DFT results

compound; symmetry; theory; result
rhombohedral ordered HfAs₀.₅P₀.₅; R3m; r2SCAN; "shortest Hf–P distance 2.55 Å; shortest Hf–As distance 2.74 Å"
orthorhombic OsMgO₄; Cmmm; r2SCAN; "shortest Os–O distance 1.79 Å; shortest Mg–O distance 2.02 Å"
monoclinic VFe₂Se₃; P2₁/m; r2SCAN+rVV10; "shortest Fe–Se distance 2.37 Å; minimum Fe–Fe interatomic distance 2.39 Å; shortest V–Se distance 2.52 Å"
tetragonal GaIn₂Sr; P4/nmm; r2SCAN; "shortest In–Ga distance 2.85 Å; shortest Sr–In distance 3.23 Å"
trigonal Pt₈Y₃Ca; P3m1; r2SCAN; "minimum Pt–Pt interatomic distance 2.67 Å; shortest Y–Pt distance 3.12 Å; shortest Ca–Pt distance 3.16 Å"
orthorhombic ZnMg₂La; Cmcm; r2SCAN; "shortest Mg–Zn distance 2.77 Å; shortest La–Zn distance 3.13 Å"
monoclinic C₈H₈BrNOTe; C2/c; r2SCAN+rVV10; "shortest C–H distance 1.08 Å; shortest O–N distance 1.29 Å; shortest C–N distance 1.34 Å; minimum C–C interatomic distance 1.37 Å; shortest C–Te distance 2.06 Å; shortest Te–Br distance 2.68 Å"
tetragonal Pt₂NiW; I4/mmm; r2SCAN; "minimum Pt–Pt interatomic distance 2.69 Å; shortest W–Ni distance 2.69 Å"
hexagonal Al₇Ir₅Y₆; P6₃/mcm; r2SCAN; "shortest Ir–Al distance 2.65 Å; shortest Y–Ir distance 2.98 Å"
FePt12Ga3; P4/mmm; r2SCAN; "shortest Fe–Pt distance 2.74 Å; minimum Pt–Pt interatomic distance 2.74 Å; shortest Pt–Ga distance 2.75 Å"
tetragonal PtRb₂Cl₂F₄; I4/mmm; r2SCAN; "shortest Pt–F distance 1.96 Å; shortest Pt–Cl distance 2.31 Å; shortest Rb–F distance 3.17 Å"
Ba6Pd2PtAg; R3; r2SCAN; "shortest Ba–Pt distance 3.13 Å; shortest Ba–Pd distance 3.20 Å; shortest Ba–Ag distance 3.38 Å"
monoclinic CrNa₂Br₄; C2/m; r2SCAN+U+rVV10; "shortest Cr–Br distance 2.57 Å; shortest Na–Br distance 2.88 Å"
tetragonal V₂AgTe₄; I4₁/amd; r2SCAN+rVV10; "shortest Ag–Te distance 2.70 Å; shortest V–Te distance 2.75 Å"
Y4ScAg5; P4/mmm; r2SCAN; "shortest Sc–Ag distance 2.98 Å; shortest Y–Ag distance 3.13 Å"
Sr2BiFeO6; Fm-3m; r2SCAN+U; "shortest Fe–O distance 1.98 Å; shortest Bi–O distance 2.07 Å; shortest Sr–O distance 2.87 Å"
Mg3IrAg2In3; P-62m; r2SCAN; "shortest Mg–Ir distance 2.66 Å; shortest Ir–In distance 2.88 Å; shortest Mg–Ag distance 2.92 Å"
monoclinic AlCo₂Sc₈; C2/m; r2SCAN; "shortest Sc–Co distance 2.50 Å; shortest Sc–Al distance 3.04 Å"
orthorhombic NiNb₂Se₅; Cmcm; r2SCAN+rVV10; "shortest Ni–Se distance 2.31 Å; shortest Nb–Se distance 2.56 Å"
triclinic Co₂CuBaCl₈; P1̄; r2SCAN+U+rVV10; "shortest Co–Cl distance 2.24 Å; shortest Cu–Cl distance 2.30 Å; shortest Ba–Cl distance 3.25 Å"
monoclinic Ta₄Rb₆S₂₅; C2/c; r2SCAN+rVV10; "minimum S–S interatomic distance 2.05 Å; shortest Ta–S distance 2.22 Å; shortest Rb–S distance 3.31 Å"
monoclinic UCsBS₄; P2₁/m; r2SCAN; "shortest B–S distance 1.93 Å; shortest U–S distance 2.66 Å; shortest Cs–S distance 3.46 Å"
SrY2Sn9; P4/mmm; r2SCAN; "shortest Y–Sn distance 3.30 Å; minimum Sn–Sn interatomic distance 3.31 Å; shortest Sr–Sn distance 3.37 Å"
cubic LaSb₃; Pm3̄m; r2SCAN+rVV10; shortest La–Sb distance 3.40 Å
orthorhombic Zn₂Au₈Ag₃; Cmmm; r2SCAN; "shortest Au–Zn distance 2.62 Å; shortest Ag–Au distance 2.84 Å"
Rb3LaPm2O6; C2/m; r2SCAN; "shortest Pm–O distance 2.40 Å; shortest La–O distance 2.46 Å; shortest Rb–O distance 2.93 Å"
triclinic PuLi₂NaCl₈; P1̄; r2SCAN+rVV10; "shortest Li–Cl distance 2.28 Å; shortest Pu–Cl distance 2.49 Å; shortest Na–Cl distance 2.66 Å"
rhombohedral Sn₂CaN₂; R3̄m; r2SCAN+rVV10; "shortest Sn–N distance 2.29 Å; shortest Ca–N distance 2.46 Å"
triclinic C₁₄H₁₀N₂O₆V; P1̄; r2SCAN+rVV10; "shortest H–O distance 0.99 Å; shortest H–C distance 1.08 Å; shortest C–O distance 1.21 Å; shortest N–C distance 1.33 Å; minimum C–C interatomic distance 1.36 Å; shortest V–O distance 1.59 Å"
orthorhombic ThPdBaSe₃; Cmcm; r2SCAN+rVV10; "shortest Pd–Se distance 2.59 Å; shortest Th–Se distance 2.89 Å; shortest Ba–Se distance 3.20 Å"
cubic Sr₈ON₄; F4̄3m; r2SCAN+rVV10; "shortest Sr–O distance 2.52 Å; shortest Sr–N distance 2.55 Å"
monoclinic In₅MoZr₆; P2/m; r2SCAN; "shortest Zr–Mo distance 2.96 Å; shortest Zr–In distance 3.00 Å; minimum In–In interatomic distance 3.04 Å"